DFT results

Formula, Symmetry, Method, Result, experiment
La4AuGaN, Cmcm, r²SCAN, width of the photon-energy range with hyperbolic dispersion 0.00 eV; interband ε_2 averaged over 800–2500 nm 27, -
Sr3Al2SnSi, Imm2, r²SCAN, reflectivity for light of wavelength 450 nm 44 %; reflectivity for light of wavelength 550 nm 45 %; reflectivity for light of wavelength 633 nm 41 %; reflectivity for light of wavelength 650 nm 41 %, -
L21 YPd2Sn, -, anisotropic Eliashberg theory in PBEsol, critical temperature within the anisotropic Migdal–Eliashberg formalism 5.2 K, superconducting temperature = 4.92 K (D0_3 (BiF3 type))
ScCo2ZnGe2, P-3m1, r²SCAN, "unscreened plasma frequency 3.15 eV; v_F,rms 3.23 ×10⁵ m/s; electrical resistivity times electron MFP 17.2 ×10⁻¹⁶ Ω m²; smallest principal plasma frequency 2.47 eV; largest principal plasma frequency 3.45 eV; resistivity–mean free path product along the best axis 14.7 ×10⁻¹⁶ Ω m²", -